Calculated properties

Q: What does r²SCAN give for Gd5Au10Cd3In2 (I4/mmm)?
A: The net magnetic moment is 36.56 μB/formula unit.

Q: What does r²SCAN give for Cd4MnS4Se (I-4) (remark: other calculations of this phase find no net moment)?
A: The total spin moment per formula unit is 5.0 μB.

Q: What does r²SCAN+U give for YFeIrO6 (P-31c)?
A: The net magnetisation is 2.00 μB per formula unit.

Q: What does r²SCAN give for cubic Ca2NdIn (Fm-3m, No. 225) (remark: another spin order may be lower)?
A: The magnetic moment is 4.97 μB per formula unit.

Task: estimate the LAK result for L12 FePd3 (Pm-3m, No. 221).
Answer: magnetic moment 4.33 μB/formula unit

Task: estimate the optB86b-vdW result for orthorhombic Bi2Sn3Se6 (Pnma, No. 62).
Answer: magnetic moment per formula unit 0.00 μB

Q: What does r²SCAN give for hexagonal Cs4Sr(O2)3 (P-6m2, No. 187)?
A: The total magnetic moment is 0.00 μB per formula unit.

Q: What does r²SCAN give for rhombohedral CdMnTi2O6 (R3, No. 146) (remark: another spin order may be lower)?
A: The total magnetic moment is 5.0 μB/formula unit.

Q: What does r²SCAN+U+rVV10 give for MgCoWCl7 (C2/m)?
A: The total spin moment is 0.00 μB per formula unit.

Task: estimate the r²SCAN result for tetragonal SrCoRhSi2 (I-4m2, No. 119).
Answer: total magnetic moment 0.00 μB per formula unit

Q: What does r²SCAN give for AgCu2PS4 (I-4)?
A: The total magnetic moment is 0.00 μB per formula unit.

Q: What does r²SCAN give for monoclinic Er2CO (C2/c, No. 15) (remark: 4f moments left out)?
A: The magnetic moment is 0.00 μB per formula unit.

Task: estimate the AM05 result for cubic RuIr (Pm-3m, No. 221).
Answer: net moment per formula unit 0.00 μB

Task: estimate the r²SCAN+rVV10 result for CsK2CeI8 (P2/m).
Answer: net magnetisation 0.28 μB per formula unit

Q: What does rev-vdW-DF2 give for filled skutterudite LaOs4Sb12?
A: The magnetic moment is 0.00 μB per formula unit.

Task: estimate the HSE result for Ag4O(SeO4) (I-4).
Answer: magnetic moment per formula unit 0.00 μB

Q: What does r²SCAN give for orthorhombic Al2W3O12 (Pbcn, No. 60)?
A: The total magnetic moment per formula unit is 0.00 μB.

Q: What does r²SCAN+rVV10 give for hexagonal Zr2RuGa3 (P6_3/mmc, No. 194)?
A: The magnetic moment per formula unit is 0.75 μB.

Task: estimate the r²SCAN result for Fe2Ni3 (C2/m).
Answer: net magnetisation 7.96 μB per formula unit

Q: What does r²SCAN give for tetragonal CaFeRhAs2 (I-4m2, No. 119)?
A: The magnetic moment is 0.00 μB per formula unit.

Q: What does r²SCAN give for cubic Mg2Zn (Fm-3m, No. 225)?
A: The magnetic moment is 0.00 μB/formula unit.

Q: What does r²SCAN give for monoclinic NaGd(NH2)4 (C2/c, No. 15)?
A: The net moment per formula unit is 0.00 μB.

Q: What does GGA-PBEsol give for tetragonal V3Re2Al (P4/mmm, No. 123) (remark: another spin order may be lower)?
A: The magnetic moment is 1.08 μB per formula unit.

Q: What does r²SCAN+rVV10 give for rock-salt CeP?
A: The total magnetic moment is 0.9 μB per formula unit.